DFT results

| crystal | space group | functional | result |
|---|---|---|---|
| Al2 Ga3 N3 P2 | Cm, monoclinic | PBEsol | conventional cell volume (20 atoms) 282.5 Å³; volume per atom 14.13 Å³ |
| Hg2 Mg1 Te5 Zn2 | Imm2, orthorhombic | LDA | conventional cell volume 619.6 Å³; number of atoms in the cell 20 |
| Ba1 Na2 O8 V2 Zn1 | P-3m1, trigonal | r²SCAN | conventional cell volume 189.4 Å³; number of atoms in the cell 14 |
| As4 Ga4 Hg1 S1 | R3m, rhombohedral | HSE06 | conventional cell volume (hexagonal axes, Z = 3) 703.2 Å³ |
| La1 Ru1 Si1 Sn1 | P21/m, monoclinic | PBEsol | conventional cell volume 169.5 Å³; number of atoms in the cell 8 |
| Mn1 Sc1 Si1 | P-62m, hexagonal | r²SCAN | conventional cell volume (9 atoms) 148.1 Å³; volume per atom 16.46 Å³ |
| Mn1 Rh2 Sc1 | P4/mmm, tetragonal | r²SCAN | conventional cell volume (Z = 1) 60.68 Å³ |
| As2 Au5 Sn1 | Immm, orthorhombic | HSE06 | conventional cell volume (Z = 2) 318.5 Å³ |
| Mo1 S8 Ta2 V1 | Pmm2, orthorhombic | PBE+D3(BJ) | conventional cell volume 214.7 Å³; number of atoms in the cell 12; volume per atom 17.89 Å³ |
| Ir5 V1 | P4/mmm, tetragonal | MACE-MPA-0 (machine-learned potential) | conventional cell volume 85.74 Å³; number of formula units Z 1 |
| Zn4Te3Se | P-43m | Stillinger-Weber (force field) | conventional cell volume 215.1 Å³; number of formula units Z 1 |
| Co4 Ge4 Ta3 | Immm, orthorhombic | HSE06 | conventional cell volume 297.2 Å³; number of atoms in the cell 22 |
| Cu1 S2 Sc1 | P3m1, trigonal | LDA | conventional cell volume (4 atoms) 67.96 Å³; volume per atom 16.99 Å³ |
| Mg4 Pd1 Pt3 | R-3m, rhombohedral | r²SCAN | conventional cell volume (hexagonal axes, Z = 3) 371.5 Å³ |
| Hf1 S4 Zr1 | P2/m, monoclinic | rVV10 | conventional cell volume 278.0 Å³; number of formula units Z 2 |
| La2 Ni1 Si1 | Amm2, orthorhombic | r²SCAN | conventional cell volume 193.5 Å³; number of formula units Z 2 |
| IrO2 (iridium oxide) | P42/mnm, tetragonal | PBEsol | conventional cell volume 63.06 Å³; number of atoms in the cell 6; volume per atom 10.51 Å³ |
| LaLuO3 (lanthanum lutetium oxide) | P3m1, trigonal | r²SCAN | conventional cell volume (5 atoms) 73.02 Å³; volume per atom 14.60 Å³ |
| PbGe4Se5 | I4/mmm | PET-OMat-S (machine-learned potential) | conventional cell volume (20 atoms) 496.0 Å³; volume per atom 24.80 Å³ |
| GdO(NO3) (gadolinium oxynitrate) | Aem2, orthorhombic | r²SCAN | conventional cell volume (24 atoms) 308.4 Å³; volume per atom 12.85 Å³ |
| Co1 Fe3 Ta2 | P63/mmc, hexagonal | MACE-MPA-0 (machine-learned potential) | conventional cell volume 156.6 Å³; number of atoms in the cell 12; volume per atom 13.05 Å³ |
| HgMoO4 | C2/c | WC | conventional cell volume 316.2 Å³; number of formula units Z 4 |
| As1 Te1 U1 | P4/nmm, tetragonal | MS0 | conventional cell volume 149.1 Å³; number of formula units Z 2; volume per atom 24.85 Å³ |
| Be3 Cs2 S4 | Ibam, orthorhombic | PBE | conventional cell volume 792.7 Å³; number of atoms in the cell 36 |
| Au1 F6 Rb1 | R-3, rhombohedral | r²SCAN | conventional cell volume (hexagonal axes, 24 atoms) 380.2 Å³; volume per atom 15.84 Å³ |
| WC-type molybdenum monocarbide | - | PBE | conventional cell volume 20.75 Å³; number of formula units Z 1 |
| C4H6N2S2Sn | Pmmn, orthorhombic | rVV10 | conventional cell volume 410.1 Å³; number of atoms in the cell 30 |
| orthorhombic Ag3Sn | - | r2SCAN+D3(BJ)-ATM | conventional cell volume (Z = 2) 148.3 Å³ |
| B1 Ir1 Y1 | P63/mmc, hexagonal | r²SCAN | conventional cell volume 98.88 Å³; number of formula units Z 2; volume per atom 16.48 Å³ |
| C5 V2 W3 | P-6m2, hexagonal | r²SCAN | conventional cell volume (Z = 1) 98.00 Å³; volume per atom 9.800 Å³ |
| Pb1 Rb1 Sb9 Sr10 | Iba2, orthorhombic | r2SCAN+rVV10 | conventional cell volume 2900 Å³; number of formula units Z 4; volume per atom 34.52 Å³ |
| As8 Hf3 Sc5 | R-3m, rhombohedral | PBEsol | conventional cell volume (hexagonal axes) 935.7 Å³; number of formula units Z 3 |